At the r2SCAN shifted to the HSE06 gap level, CsIO6Pt (space group #149) shows a n_∞ of 1.94, a clamped-ion dielectric permittivity ε(∞) of 3.76, an index of refraction at 589 nm of 2.00, an optical birefringence (λ → ∞) of 0.190, a birefringence at a wavelength of 589 nm of 0.224 and an Abbe number V_d of 22.
According to r²SCAN, AuRhSe4 (space group C2/m) has a reflectivity (450 nm) of 53 %, a reflectivity (550 nm) of 57 %, a reflectivity (633 nm) of 57 % and a reflectivity (650 nm) of 57 %.
At the r2SCAN+U level, CuMgNiF6 (space group P42nm) shows a density of 4.36 g/cc.
According to r2SCAN+rVV10, GeS3Si (space group #14) has an average on-site force constant of Ge of 94 N/m, an average on-site force constant of Si of 304 N/m and an average on-site force constant of S of 158 N/m.
At the PBEsol level, AuPd2Zn3 (space group #123) shows a lowest zone-centre optic mode frequency (negative when imaginary) of 61.74 cm-1.
At the HSE06 level, Br6CrInRb2 (space group #225) shows a magnitude of the largest Cr magnetic moment within atomic spheres of 3.25 Bohr magnetons.
At the r²SCAN level, Ba3PdCu (space group P21/m) shows a Fermi-level DOS projected onto Ba 5d orbitals (per eV per Ba atom) of 0.74, a Fermi-level DOS projected onto Pd 4d orbitals (per eV per Pd atom) of 0.082 and a Fermi-level DOS projected onto Cu 3d orbitals (per eV per Cu atom) of 0.047.
According to r²SCAN, Ag2Ga3Zn2 (space group #12) has an average volume of silver atoms by Bader partitioning of 18.5 Å3, an average volume of zinc atoms by Bader partitioning of 14.7 Å3 and an average volume of gallium atoms by Bader partitioning of 16.8 Å3.
At the r²SCAN level, Co2FeNiZr2 (space group #12) shows a D(E) averaged from about 0.2 eV below to about 0.2 eV above E_F of 0.824 states/eV per atom, a spin polarisation near the Fermi level of -14.17 % and a largest local magnetic moment (spin contribution) of 2.599 Bohr magnetons.
According to r2SCAN + spin-orbit coupling, conduction electrons in GaS3Si (space group #162) has a maximum power factor divided by relaxation time at 300 K of 11 ×10¹⁰ W/(m K² s), a maximum power factor divided by relaxation time at 600 K of 31 ×10¹⁰ W/(m K² s) and a maximum power factor divided by relaxation time at 900 K of 50 ×10¹⁰ W/(m K² s).
At the GAM level, nickel cyanamide (NiCN2) (space group #166) (-3% biaxial strain in the (0001) plane) shows a largest local magnetic moment (spin contribution) of 1.260 Bohr magnetons, a strain energy per atom of 10.71 meV atom⁻¹ and a mean in-plane normal stress in the tension-positive convention of -5.274 GPa.
At the r²SCAN level, MgAl2S4 (space group Pnma) shows a valence-band separation E_v1 − E_v2 of 0.00 eV.
According to r2SCAN+rVV10, CsNaPo (space group #129) has an E_above_hull of 0.0 meV atom⁻¹, a cohesive energy per atom of 2.55 eV atom⁻¹, a density of 4.80 g/cc and an energy of formation including the spin-orbit interaction of -1.033 eV atom⁻¹.
According to r2SCAN+U+rVV10, BrCl2InMn (space group #11) has an E_above_hull of 71 meV atom⁻¹ and a density of 3.73 g/cc.
According to a learned potential, on a structure that the potential relaxed and DFT didn't, scandium monosilicide (ScSi) (space group #71) has a volume of the MLFF-optimized structure without DFT optimization of 17.77 A^3/atom, a formation energy from a machine-learning potential on its own relaxed structure without DFT relaxation of -0.675 eV atom⁻¹ and a MLIP energy above competing phases (MLIP-relaxed structure, no DFT relaxation) of 147 meV atom⁻¹.
According to r2SCAN + spin-orbit coupling, ordered AgGa0.5Al0.5O2 (space group #164) has a thermopower S (undoped, a direction, 900 K) of -257 uV/K and a Seebeck tensor component S_cc at 900 K without doping of -688 uV/K.
At the r²SCAN level, gadolinium hafnate (Gd2Hf2O7) (space group #12) shows an antiferromagnetic transition temperature of 4.3 K, a T_ord (mean field) of 9.9 K, a paramagnetic Curie temperature θ_p of -9.8 K, a magnon bandwidth of 0.73 meV, a maximum spin-wave velocity of 0.34 km/s and a spin-wave velocity along the slowest direction of 0.06 km/s.
At the r2SCAN+rVV10 with HSE06 band edges level, the point defect Fe_Zn in Cd2Se3Zn (space group #44) (in the growth that favours it most) shows a charge-state +1 formation energy (E_F at the VB maximum) of -0.39 eV, a charge-state 0 formation energy (E_F at the VB maximum) of 0.36 eV and a charge-state -1 formation energy (E_F at the VB maximum) of 2.63 eV.
According to r²SCAN, NiPY (space group #187) has an electric field gradient V_zz at Y of 0.09 ×10²¹ V/m², an EFG asymmetry parameter η at the Y site of 0.00, an electric field gradient V_zz at Ni of 4.23 ×10²¹ V/m², an EFG asymmetry parameter η at the Ni site of 0.00, a Ni quadrupolar coupling constant C_Q (absolute value) of 16.6 MHz and a highest NQR transition frequency for Ni of 8.28 MHz.
At the r2SCAN+U level, Br6InU (space group #148) shows a magnitude of the U spin magnetic moment with spin-orbit coupling of 1.19 Bohr magnetons.
At the r2SCAN+U level, CdCs4F12Ni3 (space group #166) shows a first moment of the normalized cesium partial phonon density of states of 72 cm-1, a first moment of the normalized cadmium partial phonon density of states of 138 cm-1, a first moment of the normalized nickel partial phonon density of states of 231 cm-1 and a first moment of the normalized fluorine partial phonon density of states of 256 cm-1.
According to r2SCAN+rVV10, Cl4NbORb (space group #5) has an electron effective mass in a direction tilted 8 degrees from the c axis of 1.2 mₑ, a m_e* along b of 5.9 mₑ and a m_n* at 8° to the bc-plane normal of 12 mₑ.
According to AM05, FN2Rb2 (space group #12) has a D(E) averaged from about 0.2 eV below to about 0.2 eV above E_F of 0.511 states/eV per atom.
According to r²SCAN, Cs2AgMgF6 (space group P4/mmm) has an E_above_hull of 33 meV atom⁻¹, a cohesive energy per atom of 3.88 eV atom⁻¹ and a density of 5.26 g/cc.